First-principles data

KTeO<sub>2</sub>Br (No. 11) by r2SCAN shifted to the HSE06 gap → refractive index (589 nm, 42° from c) 1.89, refractive index along the b axis at 589 nm 2.00, 589 nm refractive index along an indicatrix axis inclined at 33° to a 2.12
Mn5Fe2S8 (Cm), element: Fe by r2SCAN+U+V → average linear-response Hubbard U (r2SCAN) 4.71 eV, mean extended Hubbard parameter V for metal–ligand pairs (r2SCAN, linear response) 0.27 eV
Fm-3m Mg<sub>2</sub>Ge(111)/Fm-3m BaO(100) interface by r2SCAN+rVV10 with HSE06 band edges → valence band lineup (film measured from the substrate) 3.06 eV, conduction band lineup (film measured from the substrate) 0.258 eV
SrBa<sub>2</sub>B<sub>2</sub>S<sub>6</sub> (No. 12) by r2SCAN+rVV10 and r2SCAN → conduction-band Fröhlich electron–phonon coupling constant 2.96, e⁻ polaron binding energy 79 meV, polaronic electron mass 1.5 m₀, Frohlich coupling strength for holes 3.30, hole polaron binding energy 88 meV, hole polaron effective mass 2.1 m₀
CuAu6Ge (I4/mmm) by r2SCAN → D(E<sub>F</sub>) with spin-orbit interaction 0.29 per eV per atom
NpPS<sub>4</sub> (No. 142) by r2SCAN shifted to the HSE06 gap → optical absorption edge at 1 μm⁻¹ (direct transitions only) 2.98 eV, theoretical optical absorption onset relative to E<sub>g</sub> 0.06 eV, optical absorption edge at 10 μm⁻¹ (direct transitions only) 3.17 eV, direct absorption coefficient at 589 nm 0.00 per μm, ideal solar conversion efficiency of a 0.5 micron thick PV cell without phonon-assisted absorption 4.7 %
ordered CdSe<sub>0.5</sub>Te<sub>0.5</sub> (No. 156), substitutional Bi on the Cd site (next to 1 Se and 3 Te), 1 out of 16 by BLYP (remark: doubtful: it includes the strain energy of another functional's geometry) → substitutional energy 1.89 eV
InZn<sub>2</sub>Rh<sub>4</sub>V (No. 123) by r2SCAN → electric field gradient (EFG) V<sub>zz</sub> at vanadium nuclei 0.68 ×10²¹ V/m², V-site field-gradient asymmetry parameter 0.00, V NQCC (absolute value) 0.858 MHz, highest pure quadrupole resonance frequency of vanadium 0.184 MHz, electric field gradient (EFG) V<sub>zz</sub> at rhodium nuclei -4.11 ×10²¹ V/m², Rh-site field-gradient asymmetry parameter 0.70
PuPa<sub>2</sub>Ca<sub>3</sub>P<sub>6</sub> (No. 12) by r2SCAN → ρλ figure of merit along the worst transport axis 62.0 ×10⁻¹⁶ Ω m², transport spin polarization P<sub>t</sub> 11 %
Au<sub>2</sub>Ta (No. 191) by rMS-RPBEl → ΔH<sub>f</sub> -0.15 eV/atom
TmCsS<sub>2</sub> (No. 166), Cs-on-Tm antisite by HSE06 (remark: further charges may be stable; 4f levels left out) → E(2−/1−) - E<sub>VBM</sub> 0.80 eV, E<sub>CBM</sub> - E(2−/1−) 2.20 eV
FeSb2O4 (P42/m) by r2SCAN+U → total magnetic moment per atom 0.00 μB per atom
AlIn<sub>3</sub>Ba (No. 107) by r2SCAN → ε<sub>2</sub>^inter(0.5 eV) 46, ε<sub>2</sub>^inter(0.75 eV) 28, ε<sub>2</sub>^inter(1 eV) 20, ε<sub>2</sub>^inter(1.25 eV) 26, ε<sub>2</sub>^inter(1.5 eV) 31, ε<sub>2</sub>^inter(2 eV) 27
AlCuCa (No. 189) by PBEsol → lowest q = 0 optical phonon frequency ν<sub>opt</sub> (minus sign if imaginary) 96.49 cm⁻¹, e-ph resistivity at 300 K (I ∥ ab) 14.79 μΩ·cm, phonon-induced electrical resistivity in the c direction at 300 K 16.35 μΩ·cm, λ<sub>ep</sub> 0.304, electron mean free path (EMFP) at 300 K 9.815 nm
AlZnCu (No. 62) by r2SCAN → Cu 3d PDOS per atom integrated over occupied states 9.7, occupied Cu 3d band center relative to the Fermi level -3.89 eV, Zn 3d PDOS per atom integrated over occupied states 9.9, occupied Zn 3d band center relative to the Fermi level -7.67 eV, Al 3p PDOS per atom integrated over occupied states 2.8, occupied Al 3p band center relative to the Fermi level -3.39 eV
Hg<sub>2</sub>Au<sub>2</sub>RbCs (No. 164) by r2SCAN → plasma energy 3.81 eV, r.m.s. Fermi speed 8.57 ×10⁵ m/s, interconnect figure of merit ρλ 30.5 ×10⁻¹⁶ Ω m², lowest Drude plasma frequency 2.52 eV, highest plasma frequency ω<sub>p</sub> in any direction 4.31 eV, electrical resistivity times electron mean free path (ρ·λ) for transport along the best axis 25.0 ×10⁻¹⁶ Ω m²
C6H12O (Pc) by r2SCAN+rVV10 → compression modulus 11 GPa
Bi<sub>2</sub>ZnMg<sub>2</sub> (No. 72), T = 300 K by r2SCAN+rVV10 → cubic anharmonicity of the forces at classical thermal amplitudes as a percentage of the harmonic term 26, four-phonon scattering as a percentage of all scattering of heat-carrying phonons 14, coherences' conductivity κ<sub>C</sub> as a percentage of total lattice thermal conductivity 11
Sr2LaBiO6 (R-3) by r2SCAN + SOC → r2SCAN+SOC band gap 2.84 eV
CuYCaTe<sub>3</sub>(1 0 0) (No. 11), outermost layer CuTe, subsurface Ca, from the bulk band edges by r2SCAN+rVV10 → valence band maximum below the vacuum level 5.87 eV
Ta<sub>6</sub>O<sub>13</sub> (No. 12) by HSE06 → theoretical band gap with SOC 0.00 eV
Pt<sub>2</sub>TiS<sub>3</sub>Se<sub>3</sub> (No. 8) by SOGGA (remark: doubtful: it includes the strain energy of another functional's geometry) → ΔH<sub>f</sub> -0.63 eV/atom
Pd8Si2P (C2/m) by r2SCAN → elastic tensor component C<sub>46</sub> 21.0 GPa
MnPdSeS3 (Cm), +1.6% uniaxial strain along [010], other dimensions held by PBEsol+DMFT → long-time d-shell moment in the paramagnet (maximum over sites) 3.239 μB, largest instantaneous d-shell magnetic moment 3.468 μB
YRbCs<sub>2</sub>Cl<sub>6</sub> (No. 59) by r2SCAN → non-SOC r2SCAN band gap 5.71 eV
ferroelectric LiNbO3 (R3c), In substituting for Nb, 1 in 8 by LDA → M<sub>tot</sub> per cell 2 μB, largest local spin magnetic moment μ<sub>spin</sub> 0.469 μB
amorphous Ge25Se60Te15 by r2SCAN+rVV10 (remark: a learned potential made the glass) → harmonic c<sub>V</sub> at 100 K 0.205 J/g·K, harmonic c<sub>V</sub> at 150 K 0.243 J/g·K, harmonic c<sub>V</sub> at 200 K 0.263 J/g·K, harmonic c<sub>V</sub> at 250 K 0.273 J/g·K, harmonic c<sub>V</sub> at 300 K 0.279 J/g·K, harmonic c<sub>V</sub> at 400 K 0.286 J/g·K
SnGaSr (No. 194) by r2SCAN + SOC (remark: The undoped crystal's own electrons and holes change the coefficient by 10 μV/K or more up to 10²¹ per cm³ at 300 K, up to 10²¹ at 600 K and up to 10²¹ at 900 K, and the second set's often at heavier doping and lower temperature too. Those values, of which some even have their sign reversed, hang on the overlap, and on giving electrons and holes the same relaxation time. r2SCAN can close a real gap. HSE06 gives these bands no gap) → Seebeck coefficient S<sub>a</sub> of the undoped material at 300 K -8 μV/K, Seebeck coefficient S<sub>a</sub> of the undoped material at 600 K -21 μV/K, Seebeck coefficient S<sub>a</sub> of the undoped material at 900 K -33 μV/K, thermopower S (undoped, c direction, 300 K) -11 μV/K, thermopower S (undoped, c direction, 600 K) -27 μV/K, thermopower S (undoped, c direction, 900 K) -37 μV/K
TiAmO<sub>3</sub>Cl (No. 12) by r2SCAN shifted to the HSE06 gap → refractive index n (λ → ∞) 2.06, high-frequency dielectric constant 4.26, refractive index n (λ = 589 nm) 2.14, birefringence in the long-wavelength limit 0.074, optical anisotropy Δn (589 nm) 0.126, ν<sub>d</sub> 15
Sn<sub>2</sub>Rh<sub>2</sub>Sc (No. 59) by r2SCAN → L* (CIELAB colour) 73, CIELAB a* 1, b* 3, CIELAB chroma C* 3
GaCuZrGe (No. 129) by r2SCAN → V/N 16.5 A^3/atom
MnSr<sub>2</sub>As<sub>2</sub> (No. 36) by r2SCAN+rVV10 → shortest Mn–As distance 2.57 Å, shortest Sr–As distance 3.02 Å